AlGaPSb (space group Cc) by PBEsol => hole mass (harmonic mean over directions) 0.200 m_e, shear modulus (Hill average) 38.29 GPa, Young's modulus (Hill average) 96.57 GPa, highest zone-centre vibration of the computed cell 424.1 cm⁻¹, energy of mixing from Al2PSb and Ga2PSb in the I-42d structure 3.429 meV/atom, Poisson's ratio (Hill average) 0.261